At the r²SCAN+U shifted to the HSE06 gap level, FeV(PO4)2F2 (P-1) shows a calculated absorption onset relative to the band gap of 0.08 eV, a photon energy hν at the 10 per micron onset of direct absorption of 2.60 eV, an α_direct at λ = 589 nm of 0.00 per μm and a maximum theoretical PV efficiency for a 0.5-micrometer-thick absorber (direct absorption only) of 12.6 %. According to r²SCAN shifted to the HSE06 gap + spin-orbit coupling, Cs₃Pb₂I₂Br₅ (#139) has a calculated absorption onset relative to the band gap of 0.00 eV, a photon energy hν at the 10 per micron onset of direct absorption of 2.85 eV, an α_direct at λ = 589 nm of 2.4 per μm and a maximum theoretical PV efficiency for a 0.5-micrometer-thick absorber (direct absorption only) of 29.3 %.